DFT results

Q: What does r2SCAN meta-GGA give for PbCu4(AsO4)3 in P-1?
A: The hull distance is 3 meV/atom, the cohesive energy (E<sub>coh</sub>) is 4.19 eV per atom, the density of states at the Fermi level is 0.13 per eV per atom, the unenhanced Sommerfeld coefficient γ is 6.0 mJ/(mol K²), the theoretical density is 5.85 g/cm^3 and the energy of formation including the spin-orbit interaction is -1.120 eV per atom.

Task: estimate the PBEsol+DMFT result for a Ni<sub>5</sub>SnAs<sub>2</sub>(001) slab in Immm (11.1 Å thick film).
Answer: γ<sub>el</sub> 11.560 mJ/(mol K²)

Task: estimate the r2SCAN meta-GGA result for Al-doped Cu<sub>3</sub>Sn (Al on 1/10 Sn sites).
Answer: (V<sub>compound</sub> − V<sub>elements</sub>)/V<sub>elements</sub> -8.88 %, formation enthalpy -0.0186 eV/atom and E(compound) − E(competing phases) 0.025 eV/atom

Q: What does r²SCAN+rVV10 give for melt-quenched amorphous Si<sub>24.4</sub>Zr<sub>6.5</sub>Ca<sub>3.8</sub>Al<sub>3.4</sub>O<sub>44.6</sub>N<sub>17.3</sub> (remark: a learned potential made the glass)?
A: The phonon contribution to the entropy at 300 K is 1.76 k_B per atom and the zero-point energy is 95.0 meV/atom.

Task: estimate the r2SCAN meta-GGA result for NaRhUSe<sub>3</sub> in Cmcm.
Answer: hull distance 108 meV/atom, cohesive energy (E<sub>coh</sub>) 4.41 eV per atom, density of states at the Fermi level 0.39 per eV per atom, unenhanced Sommerfeld coefficient γ 5.46 mJ/(mol K²), theoretical density 7.06 g/cm^3 and energy of formation including the spin-orbit interaction -1.162 eV per atom

Task: estimate the r²SCAN, harmonic result for CaCuZn4 in P-6m2 (element: Zn).
Answer: ratio of upper to lower edge energy of the lowest-energy phonon gap with the r2SCAN meta-GGA (taken as 1 if gapless) 1, r2SCAN ZPE 26.0 meV/atom, r2SCAN vibrational entropy at 298 K 223.2 J/(mol K), mean vibration frequency of zinc atoms with the r²SCAN meta-GGA 136 cm⁻¹, average force constant of the Zn atoms from the r2SCAN meta-GGA 81 N/m and RMS displacement of Zn along one axis at 0 K (r2SCAN) 0.0473 Å

Q: What does DFT (PBEsol) give for L12 ScIr<sub>3</sub> in Pm-3m?
A: The lowest Γ-point phonon frequency excluding acoustic modes (imaginary reported as negative) is 129.9 cm⁻¹, the mean linear expansion coefficient α at 300 K is 7.783 10⁻⁶/K, the Grüneisen parameter at 300 K is 2.349, the C<sub>p</sub>(300 K) is 98.88 J/(mol K) and the absolute entropy at 298.15 K is 141.76 J/(mol K).

Task: estimate the PBEsol+DMFT result for Co2NiAl in P4/mmm (-1% uniaxial strain along [110]).
Answer: γ<sub>el</sub> 56.32 mJ/(mol K²)

Task: estimate the PBEsol+DMFT result for CaTi<sub>2</sub>O<sub>4</sub> in Cmcm ((001) in-plane biaxial strain of +1%).
Answer: γ<sub>el</sub> 11.137 mJ/(mol K²)

Task: estimate the r2SCAN meta-GGA result for Ca<sub>2</sub>LuRuO<sub>6</sub> in P2<sub>1</sub>/c.
Answer: vib. entropy (50 K) 11 J/(mol K), vib. entropy (100 K) 49 J/(mol K), vib. entropy (200 K) 134 J/(mol K), vib. entropy (298 K) 206 J/(mol K), vib. entropy (600 K) 359 J/(mol K) and vib. entropy (1000 K) 482 J/(mol K)

Q: What does r2SCAN meta-GGA give for BaPdAu in P-6m2?
A: The hull distance is 47 meV/atom, the cohesive energy (E<sub>coh</sub>) is 3.87 eV per atom, the density of states at the Fermi level is 0.34 per eV per atom, the unenhanced Sommerfeld coefficient γ is 2.40 mJ/(mol K²), the theoretical density is 8.94 g/cm^3 and the energy of formation including the spin-orbit interaction is -0.680 eV per atom.

Q: What does r2SCAN meta-GGA give for Mg2Ag3Ga3 in Pmmm?
A: The hull distance is 41 meV/atom, the cohesive energy (E<sub>coh</sub>) is 2.65 eV per atom, the density of states at the Fermi level is 0.29 per eV per atom, the unenhanced Sommerfeld coefficient γ is 5.60 mJ/(mol K²) and the theoretical density is 6.95 g/cm^3.